r²SCAN gives AuO2Zr2 [No. 139] an energy above the convex hull of 117 meV/atom, a cohesive energy of 6.47 eV/atom, a DOS at E_F of 0.43 per eV per atom, a band-structure Sommerfeld coefficient γ_band of 5.05 mJ/(mol K²), a density of 9.18 g/cm³ and a formation energy per atom including spin-orbit coupling of -2.381 eV/atom.
r²SCAN+rVV10 predicts that Bi2La5Sb2 [No. 64] has an energy above the convex hull of 41 meV/atom, a cohesive energy of 4.78 eV/atom, a DOS at E_F of 0.88 per eV per atom, a band-structure Sommerfeld coefficient γ_band of 18.72 mJ/(mol K²), a density of 7.40 g/cm³ and a formation energy per atom including spin-orbit coupling of -1.235 eV/atom.
r²SCAN gives MgRu2Y2 [No. 15] an energy above the convex hull of 54 meV/atom, a cohesive energy of 4.74 eV/atom, a DOS at E_F of 0.66 per eV per atom, a band-structure Sommerfeld coefficient γ_band of 7.80 mJ/(mol K²) and a density of 6.31 g/cm³.
r²SCAN gives CaCoGa6 [No. 123] an energy above the convex hull of 33 meV/atom, a cohesive energy of 3.29 eV/atom, a DOS at E_F of 0.35 per eV per atom, a band-structure Sommerfeld coefficient γ_band of 6.48 mJ/(mol K²) and a density of 6.11 g/cm³.
r²SCAN predicts that AlNNiO [No. 129] has an energy above the convex hull of 332 meV/atom, a cohesive energy of 5.29 eV/atom, a DOS at E_F of 0.15 per eV per atom, a band-structure Sommerfeld coefficient γ_band of 1.40 mJ/(mol K²) and a density of 4.72 g/cm³.
r²SCAN predicts that PrIr3B2 [P6/mmm] (remark: 4f levels left out) has an energy above the convex hull of 39 meV/atom, a DOS at E_F of 0.39 per eV per atom, a band-structure Sommerfeld coefficient γ_band of 5.52 mJ/(mol K²), a density of 14.83 g/cm³ and a formation energy per atom including spin-orbit coupling of -0.663 eV/atom.
r²SCAN+U gives FeMn2O5 [No. 63] an energy above the convex hull of 54 meV/atom, a DOS at E_F of 0.13 per eV per atom, a band-structure Sommerfeld coefficient γ_band of 2.40 mJ/(mol K²) and a density of 4.63 g/cm³.
r²SCAN predicts that CLu2Os2Si2 [No. 12] has an energy above the convex hull of 0.0 meV/atom, a cohesive energy of 6.74 eV/atom, a DOS at E_F of 0.27 per eV per atom, a band-structure Sommerfeld coefficient γ_band of 4.34 mJ/(mol K²), a density of 11.75 g/cm³ and a formation energy per atom including spin-orbit coupling of -0.753 eV/atom.